{"compound": "C28H12F4N4O2S2", "space_group": "P-1", "method": "r²SCAN+rVV10", "G-modulus [GPa]": 7.2, "modulus of elasticity [GPa]": 18.5, "Poisson's ratio ν": 0.28, "crystal density [g/cm3]": 1.71, "bulk modulus B [GPa]": 13.6, "universal elastic anisotropy index": 2.8}
{"compound": "YCo2", "space_group": "P6/mmm, #191", "method": "DFT (r2SCAN)", "G-modulus [GPa]": 49.5, "modulus of elasticity [GPa]": 129, "Poisson's ratio ν": 0.30, "crystal density [g/cm3]": 6.51, "bulk modulus B [GPa]": 104, "universal elastic anisotropy index": 0.26}